Calculated properties

Crystal; Space group; Case; Functional; Result
zinc-blende InP; F-43m; O on P's site next to Se on P's site; HSE06 hybrid DFT; "metastable (+2/+1) level relative to the valence band maximum 0.94 eV; metastable (+2/+1) level's depth below the conduction band minimum 0.41 eV"
Ag7 Cd1 Gd1 Se8 Sn3 Te4; P1, #1; -; r2SCAN+rVV10; "calculated density 6.11 g/cm³; energy relative to the most stable decomposition products 106 meV/atom; E_coh 3.29 eV per atom"
film of HfC on GaSb(100); -; -; r2SCAN meta-GGA; interfacial energy per unit area (γ_int) 0.82 J/m²
Cd1 Mg1 Te2; Pmc2_1, #26; Cd_Te center; HSE06 hybrid DFT; "(+2/+1) level relative to the valence band maximum 1.31 eV; (+2/+1) level's depth below the conduction band minimum 1.11 eV; (+1/0) level relative to the valence band maximum 1.43 eV; (+1/0) level's depth below the conduction band minimum 0.99 eV; (0/−1) level relative to the valence band maximum 2.08 eV; (0/−1) level's depth below the conduction band minimum 0.34 eV"